DFT results

[HSE06 hybrid DFT] Cu₂HgGeTeSe₃ (Cm): calculated direct band gap = 0.46 eV
[r²SCAN+rVV10] Cs3NaTh2Te6 (C2/m): calculated direct band gap = 1.53 eV, calculated SOC-corrected band gap = 1.34 eV